Calculated properties

formula & space group & functional & mean linear thermal expansion coefficient at 300 K within the full quasi-harmonic approximation (r2SCAN) [ppm/°C] & degree of cancellation of the positive thermal expansivity contribution by negative-γ phonon modes at T = 300 K (r2SCAN meta-GGA) [%] \\
\hline
CaAuBi & F-43m & r²SCAN & 18.4 & 0.00 \\